Computed values

| compound | space group | theory | remark | result |
|---|---|---|---|---|
| orthorhombic Zr<sub>5</sub>NbRu<sub>6</sub> | No. 71 | DFT-r2SCAN | - | bulk elastic modulus 201 GPa |
| orthorhombic WNiRhPt<sub>3</sub> | No. 63 | DFT-r2SCAN | - | calculated E<sub>g</sub> 0.00 eV |
| NdHg(110) on top of GeSe(001) | - | r2SCAN+rVV10 | this method failed a lab check: work of separation | separation work 1.28 J m⁻² |
| monoclinic KTlPb<sub>2</sub>Cl<sub>8</sub> | No. 10 | r2SCAN with spin–orbit coupling | - | spin splitting ΔE<sub>VB</sub> 0.00 meV; linear-in-k valence-band spin-splitting parameter 0.00 eV Å; spin splitting Δ<sub>CB</sub> 0.00 meV; spin-splitting coefficient α for conduction electrons 0.00 eV Å |